{"formula": "Sc2BBr2", "sg": "R-3m", "xc": "rev-vdW-DF2", "total magnetic moment [μB per formula unit]": 0.00}
{"formula": "DyPtPb", "sg": "F-43m", "xc": "PBEsol+U", "remark": "not the ground state; doubtful: the cells may be in different spin or electronic states, so their differences needn't come from the stated change", "total magnetic moment [μB per formula unit]": 4.76}
{"formula": "monoclinic HfVS4", "sg": "Pc", "xc": "hybrid DFT (HSE06)", "remark": "another spin order may be lower", "total magnetic moment [μB per formula unit]": 1.00}
{"formula": "LaRuSiO5", "sg": "C2/c", "xc": "r2SCAN+rVV10", "total magnetic moment [μB per formula unit]": 0.00}
{"formula": "monoclinic HfTi2N3", "sg": "C2/m", "xc": "DFT (r2SCAN)", "total magnetic moment [μB per formula unit]": 0.00}
{"formula": "tetragonal SrAg2Ge2", "sg": "I4/mmm", "xc": "DFT (r2SCAN)", "total magnetic moment [μB per formula unit]": 0.00}
{"formula": "orthorhombic CsRbCu2O2", "sg": "Immm", "xc": "DFT (r2SCAN)", "total magnetic moment [μB per formula unit]": 0.00}
{"formula": "tetragonal V4Mo3Fe", "sg": "P4/mmm", "xc": "DFT (r2SCAN)", "total magnetic moment [μB per formula unit]": 0.00}
{"formula": "rhombohedral Co2Rh3", "sg": "R-3m", "xc": "DFT (r2SCAN)", "total magnetic moment [μB per formula unit]": 0.00}
{"formula": "Rb3Ba4AgHf4Nb4O24", "sg": "P-43m", "xc": "DFT (r2SCAN)", "total magnetic moment [μB per formula unit]": 0.00}
{"formula": "hexagonal Pd6Zn2Si", "sg": "P-62m", "xc": "DFT (r2SCAN)", "total magnetic moment [μB per formula unit]": 0.00}
{"formula": "V5Zn", "sg": "Cmmm", "xc": "DFT (r2SCAN)", "total magnetic moment [μB per formula unit]": 0.00}
{"formula": "orthorhombic CrCoIr2", "sg": "Pmm2", "xc": "DFT (r2SCAN)", "total magnetic moment [μB per formula unit]": 0.3}
{"formula": "orthorhombic Tl2SnS3", "sg": "Cmcm", "xc": "DFT (r2SCAN)", "total magnetic moment [μB per formula unit]": 0.00}
{"formula": "orthorhombic LaB3C3", "sg": "Amm2", "xc": "DFT (r2SCAN)", "total magnetic moment [μB per formula unit]": 0.00}
{"formula": "tetragonal ZnAl2GeN4", "sg": "I-42m", "xc": "hybrid DFT (HSE06)", "total magnetic moment [μB per formula unit]": 0.00}